Y$_2$BiSbO$_8$ in Cmmm, No. 65 was studied in BLYP, where its volume equals 15.1 A^3/atom.
Within PET-OMAD-S (machine-learned potential), BaIr$_2$Sn$_2$ in I4/mmm, No. 139 is found to have a volume of 23.2 A^3/atom.